ScRhSn<sub>2</sub> (space group Cmcm) by r2SCAN => Sc 3d contribution to N(E<sub>F</sub>) in states per eV per Sc atom 0.74, Rh 4d contribution to N(E<sub>F</sub>) in states per eV per Rh atom 0.44, Sn 5s contribution to N(E<sub>F</sub>) in states per eV per Sn atom 0.069, Sn 5p contribution to N(E<sub>F</sub>) in states per eV per Sn atom 0.21
BaBe2Si2O7 (space group Pmn21), at 300 K by r2SCAN => 50% thermal conductivity accumulation frequency at 100 nm grain size 154 1/cm, 90% thermal conductivity accumulation frequency at 100 nm grain size 499 1/cm
Ni3Zn3Ge4 (space group Im-3m), (211) surface, no spin by r2SCAN => surface energy per unit area 1.12 J m⁻²
Co<sub>2</sub>Rh (space group P6<sub>3</sub>/mmc) by r2SCAN+DMFT at 600 K with a fixed double counting => DMFT magnetic-ion character of the band-edge states (lesser of the two edge values, 0 if there is no gap or a broad band defines it) 0.00 %
ZnAu<sub>2</sub>(CN)<sub>8</sub>·8H<sub>2</sub>O (space group P-1), electron carriers by r2SCAN with spin–orbit coupling => (S²σ/τ)_max at T = 300 K 6.7 ×10¹⁰ W/(m K² s), (S²σ/τ)_max at T = 600 K 9.0 ×10¹⁰ W/(m K² s), (S²σ/τ)_max at T = 900 K 9.2 ×10¹⁰ W/(m K² s)
Y4Bi3 (space group I-43d), neutral Y vacancy, 28-atom cell by r2SCAN+SOC => N(E) within ~0.4 eV of E<sub>F</sub> 0.850 states/eV per atom
Fr<sub>2</sub>LuAgF<sub>6</sub> (space group Fm-3m) by r2SCAN with spin–orbit coupling => VB spin splitting 0.00 meV, VB spin-splitting coefficient α 0.00 eV Å, spin-orbit-induced spin splitting in the conduction band 0.00 meV, conduction band spin splitting parameter α<sub>c</sub> 0.00 eV Å
Ge3C (space group R-3m), +0.8% biaxial strain in the (0001) plane by AM05 => N(E) within ~0.2 eV of E<sub>F</sub> 0.070 states/eV per atom
YInSe3 (space group P21/m) by rev-vdW-DF2 => harmonic average of the effective mass of holes over crystal directions 0.405 m_e
HfZrRuN<sub>3</sub> (space group P3m1) by PBEsol => cell volume per atom 10.8 Å3/atom
HfNb<sub>5</sub>N<sub>6</sub> (space group P-6m2) by MACE-MPA-0 (machine-learned potential) => cell volume per atom 11.0 Å3/atom
BiMnRhO<sub>6</sub> (space group P4<sub>2</sub>nm) by r2SCAN+U => magnitude of C<sub>Q</sub>(Mn) 17.3 MHz, max. NQR freq. (Mn) 4.78 MHz, V<sub>zz</sub>(Rh) 4.48 ×10²¹ V/m², η<sub>Q</sub>(Rh) 0.33
Li<sub>2</sub>RhF<sub>6</sub> (space group P4<sub>2</sub>/mnm) by HSE06 => theoretical band gap 2.15 eV
melt-quenched amorphous Si<sub>0.51</sub>Al<sub>0.27</sub>Ca<sub>0.22</sub>O<sub>1.65</sub> by r2SCAN+rVV10 (remark: a learned potential made the glass) => mean Born charge of Al 2.68 e, mean Born charge of Ca 2.36 e, mean Born charge of O -1.73 e, mean Born charge of Si 3.14 e
Sc<sub>3</sub>Ir<sub>2</sub>Ga (space group P4/mmm) by r2SCAN => theoretical band gap 0.00 eV
AuNi<sub>5</sub>Te<sub>8</sub> (space group I-4m2), Pt<sub>Ni</sub> defect (4-fold site), 1 in every 10 substituted by SevenNet-0 (machine-learned potential) => substitution energy -0.42 eV
SrAuZnGa (space group R3m) by HSE06 => N(E) within ~0.2 eV of E<sub>F</sub> 0.424 states/eV per atom, average electron speed at the Fermi level 5.993 10⁵ m/s, Voigt–Reuss–Hill shear modulus 23.25 GPa, E<sub>Hill</sub> 60.55 GPa, elastic constant C<sub>11</sub> 113.0 GPa, elastic constant C<sub>12</sub> 48.71 GPa
KMoO<sub>3</sub>F (space group P2<sub>1</sub>/m) by r2SCAN => density of states effective mass for electrons 16 m_e, effective DOS N<sub>c</sub> (T = 300 K) 1.5e+21 per cm³, gap to the next-higher conduction band 0.00 eV, hole eff. mass 12 m_e, m*<sub>DOS</sub>,h 25 m_e, VB effective density of states at 300 K 3.2e+21 per cm³
CrMoCN (space group P3m1) by PBEsol => cell volume per atom 9.0 Å3/atom
BaSrTl<sub>2</sub>I<sub>6</sub> (space group R3), under uniaxial strain of +3% in the [0001] direction by r2SCAN => cell volume per atom 50.6 Å3/atom
Ti<sub>2</sub>CrRh (100) (space group P4/mmm), terminated by half a plane of Ti over CrRh by r2SCAN => vacuum work function 3.51 eV
zinc selenide (110) [F-43m]/silver gallium sulfide (101) [I-42d] interface by r2SCAN+rVV10 => ideal work of separation (W<sub>sep</sub>) 0.398 J m⁻², shortest interatomic distance across the interface 2.37 Å, dipole potential step across the interface 0.180 eV
IrPSe (space group Pca2<sub>1</sub>) by r2SCAN => centroid of the Ir-projected phonon DOS 162 1/cm, centroid of the P-projected phonon DOS 383 1/cm, centroid of the Se-projected phonon DOS 217 1/cm
Hf2CS MAX phase (space group P63/mmc), (0001) surface by r2SCAN => surface energy per unit area 1.63 J m⁻²
In<sub>4</sub>NP<sub>2</sub>Sb (space group P3m1), P3m1 ordering, 30% unlike pairs by MS-PBEl (remark: doubtful: it includes the strain energy of another functional's geometry) => heat of formation 0.10 eV per atom
Y3ScPt12 (space group P4/mmm) by r2SCAN => number of electrons in occupied 4d states per Y atom 2.2, Y 4d-band center vs. E<sub>F</sub> (occupied states) -3.37 eV, number of electrons in occupied 3d states per Sc atom 1.8, Sc 3d-band center vs. E<sub>F</sub> (occupied states) -3.09 eV, number of electrons in occupied 5d states per Pt atom 9.0, Pt 5d-band center vs. E<sub>F</sub> (occupied states) -3.10 eV
Fd-3m Si(111) on R-3m RbTmO2(10-14) by r2SCAN+rVV10 => shortest interatomic distance across the interface 1.68 Å
palladium silicide (11-21) [P-62m]/aluminum antimonide (110) [F-43m] interface by r2SCAN+rVV10 => shortest interatomic distance across the interface 2.50 Å, dipole potential step across the interface 0.57 eV
ZnSc<sub>2</sub>S<sub>4</sub> (space group Fd-3m), Li<sub>Zn</sub> defect by HSE06 => (0/-) charge transition level above the VBM 0.05 eV, (0/-) charge transition level below the CBM 1.52 eV
Bi2MgO4 (space group C2/m), Cl on O's site, site 4i at 0.38 0 0.55 by r2SCAN with HSE06 band edges => photoluminescence linewidth at 300 K for recombination of a valence-band hole with the defect in charge state 0 0.62 eV
Zr<sub>6</sub>MnSi<sub>2</sub> (space group P-62m) by r2SCAN => Mn magnetic moment 2.72 Bohr magnetons
FeSi-type RuSi, (111) biaxial strain, ε = +1.5% by r2SCAN => ΔE vs. the undeformed cell 8.310 meV/atom, half-trace of the in-plane stress tensor (compression negative) 6.669 GPa